hybrid DFT (HSE06) predicts that NaBi(CO<sub>3</sub>)<sub>2</sub> [C2/c] has a calculated least direct gap of 5.45 eV, a calculated band gap with spin-orbit coupling of 4.62 eV and a calculated least direct gap with spin-orbit coupling of 4.65 eV.

DFT (r2SCAN) gives YCuIn3 [I4mm] a nearest neighbours (Cu–In) of 2.47 Å and a nearest neighbours (Y–In) of 3.32 Å.

r2SCAN+rVV10 predicts that Y<sub>5</sub>In<sub>2</sub>Te<sub>2</sub> [Cmce] has a bulk modulus of 64 GPa.

hybrid DFT (HSE06) predicts that UOI [C2/m] has a calculated least direct gap of 2.03 eV.

r2SCAN+U predicts that Ru<sub>3</sub>O<sub>8</sub> [P2<sub>1</sub>/c] has a bulk modulus of 134 GPa.

DFT (r2SCAN) gives CaPdSn<sub>4</sub> [P2<sub>1</sub>/m] a states at the Fermi level per eV per atom of its element (Ca 3d) of 0.27, a states at the Fermi level per eV per atom of its element (Pd 4d) of 0.21, a states at the Fermi level per eV per atom of its element (Sn 5s) of 0.096 and a states at the Fermi level per eV per atom of its element (Sn 5p) of 0.40.

hybrid DFT (HSE06) predicts that Ca<sub>2</sub>WN<sub>3</sub> [P-1] has a calculated least direct gap of 1.86 eV, a calculated band gap with spin-orbit coupling of 1.76 eV and a calculated least direct gap with spin-orbit coupling of 1.86 eV.

DFT (r2SCAN) predicts that Ti<sub>2</sub>RhAl [I4/mmm] has a states at the Fermi level per eV per atom of its element (Ti 3d) of 0.66, a states at the Fermi level per eV per atom of its element (Rh 4d) of 0.33 and a states at the Fermi level per eV per atom of its element (Al 3p) of 0.20.

r2SCAN and r2SCAN+rVV10 predicts that K<sub>3</sub>AsS<sub>3</sub> (potassium thioarsenite) [P2<sub>1</sub>3] has a highest polar longitudinal frequency of 367 cm-1.

hybrid DFT (HSE06) gives the neutral point defect V<sub>In</sub> (site 3 of 3) in ordered Sc<sub>0.25</sub>In<sub>0.375</sub>Ga<sub>0.375</sub>N [P3m1] (48-atom cell) a mean outward shift of the defect site's first shell of neighbours of 0.161 Å and a largest shift of a host atom of 0.202 Å.

r2SCAN with HSE06 band edges predicts that C on As's site in GaAl2As3 [Cc] (site 4a at 0.37 0.25 0.63) has a transition level above valence band (0/-1) of 0.05 eV and a transition level below conduction band (0/-1) of 2.03 eV.

MACE-MPA-0 (machine-learned potential) predicts that Ag<sub>2</sub>CrO<sub>2</sub> [P-3m1] has a lowest optical phonon at the zone centre (negative if imaginary) of 42.80 cm⁻¹.

r2SCAN with spin–orbit coupling predicts that holes in Ba2Si3O8 [P21/c] (remark: The holes are so heavy that they may hop rather than move in bands, which the calculation assumes) has a Seebeck coefficient at 300 K (doping 1e+18 per cm³) of 729 μV/K, a Seebeck coefficient at 300 K (doping 1e+19 per cm³) of 531 μV/K, a Seebeck coefficient at 300 K (doping 1e+20 per cm³) of 332 μV/K and a Seebeck coefficient at 300 K (doping 1e+21 per cm³) of 131 μV/K.

DFT (r2SCAN) gives CaLaMg [P4/nmm] a bulk modulus of 25 GPa.

DFT (r2SCAN) gives Mg<sub>2</sub>Zr<sub>2</sub>Ir<sub>3</sub> [R-3m] a reflectance (450 nm) of 42 %, a reflectance (550 nm) of 49 %, a reflectance (633 nm) of 54 % and a reflectance (650 nm) of 53 %.

hybrid DFT (HSE06) gives HgCdTe2 [Cm] a calculated band gap of 0.73 eV.

r2SCAN+rVV10 predicts that C<sub>18</sub>H<sub>12</sub>MnN<sub>2</sub>O<sub>4</sub> [P-1] has a mean Bader basin volume (N) of 13.9 Å³, a mean Bader basin volume (H) of 6.3 Å³, a mean Bader basin volume (Mn) of 10.6 Å³, a mean Bader basin volume (C) of 10.3 Å³ and a mean Bader basin volume (O) of 16.5 Å³.

r2SCAN+U and HSE06 predicts that ordered Sr<sub>1.5</sub>Ca<sub>0.5</sub>NiWO<sub>6</sub> [P1] (remark: signs depend on the cell's orientation) has a piezoelectric strain coefficient (d11) of -1.2 pC/N, a piezoelectric strain coefficient (d12) of -0.6 pC/N, a piezoelectric strain coefficient (d13) of 1.7 pC/N, a piezoelectric strain coefficient (d14) of 0.4 pC/N, a piezoelectric strain coefficient (d15) of 1.1 pC/N and a piezoelectric strain coefficient (d16) of -1.4 pC/N.

DFT (r2SCAN) predicts that Ca<sub>2</sub>MgAg<sub>3</sub>Ga<sub>4</sub> [P-4m2] has a states at the Fermi level of 0.46 per eV per atom.

DFT (r2SCAN) predicts that Zr<sub>54</sub>Cu<sub>28</sub>Al<sub>18</sub> glass (remark: a learned potential made the glass; this method failed its lab check) has a total thermal conductivity (600 K) of 8.87 W/(m K).

DFT (r2SCAN) predicts that Ca<sub>2</sub>In<sub>5</sub>Sn<sub>5</sub> [P-1] has a nearest neighbours (In–Sn) of 2.98 Å, a nearest neighbours (Sn–Sn) of 2.99 Å, a nearest neighbours (In–In) of 3.07 Å and a nearest neighbours (Ca–In) of 3.37 Å.

DFT-LDA predicts that S8 Ta2 V1 W1 [Pmm2] has a net magnetic moment of 0.00 μB per atom.

DFT (r2SCAN) predicts that TiTaCr [Cmcm] has a volume of 15.7 Å³ per atom.

optB88-vdW gives RbInBiH [P3m1] a volume of 31.4 Å³ per atom.

DFT (r2SCAN) gives Hf<sub>3</sub>AuCu<sub>2</sub>Zn<sub>3</sub> [P-62m] a density of states within about 0.2 eV of the Fermi level of 0.532 states/eV per atom.

DFT (r2SCAN) predicts that TiB<sub>3</sub>O<sub>6</sub> [Pnma] has a mean surface energy of the equilibrium shape of 0.62 J/m², a flatness of the equilibrium shape of 1.99, an elongation of the equilibrium shape of 1.02, a sphericity of the equilibrium shape of 0.84 and a formation energy of a 5 nm particle of -2.616 eV per atom.

r2SCAN with spin–orbit coupling predicts that holes in RbHoSe2 [R-3m] has a Seebeck coefficient at 600 K (doping 1e+18 per cm³) of 555 μV/K, a Seebeck coefficient at 600 K (doping 1e+19 per cm³) of 359 μV/K, a Seebeck coefficient at 600 K (doping 1e+20 per cm³) of 180 μV/K and a Seebeck coefficient at 600 K (doping 1e+21 per cm³) of 68 μV/K.

DFT (r2SCAN) predicts that MgTa<sub>2</sub>Rh<sub>3</sub>Sb<sub>3</sub> [Cc] has an energy above hull of 0.0 meV/atom, a cohesive energy of 5.28 eV/atom, a density of 9.96 g/cm³ and a formation energy with spin-orbit coupling of -0.656 eV/atom.

r2SCAN+rVV10 predicts that AlAsSe<sub>3</sub> [C2/m] has a volume of 26.5 Å³ per atom.

DFT (r2SCAN) predicts that La<sub>6</sub>CoNiIn<sub>2</sub> [P-1] has a quadrupole coupling size (Ni) of 20.4 MHz, a highest NQR line (Ni) of 10.2 MHz, a field gradient Vzz (In) of -2.02 ×10²¹ V/m², a field gradient's asymmetry (In) of 0.79, a quadrupole coupling size (In) of 37.7 MHz and a highest NQR line (In) of 5.96 MHz.

DFT (r2SCAN) predicts that Ti<sub>3</sub>Ni<sub>3</sub>PdAs<sub>4</sub> [Pm] has a resistivity times mean free path along worst axis of 159 ×10⁻¹⁶ Ω m².

r2SCAN with spin–orbit coupling gives ordered HgTe<sub>0.75</sub>Se<sub>0.25</sub> [Pmn2<sub>1</sub>] (remark: The undoped crystal's own electrons and holes change the coefficient by 10 μV/K or more up to 10¹⁹ per cm³ at 300 K, up to 10²⁰ at 600 K and up to 10²⁰ at 900 K, and the second set's often at heavier doping and lower temperature too. Those values, of which some even have their sign reversed, hang on the gap, and on giving electrons and holes the same relaxation time. r2SCAN usually makes a gap too narrow. HSE06 gives these bands no gap) a undoped Seebeck coefficient (c, 300 K) of -94 μV/K, a undoped Seebeck coefficient (c, 600 K) of -84 μV/K and a undoped Seebeck coefficient (c, 900 K) of -76 μV/K.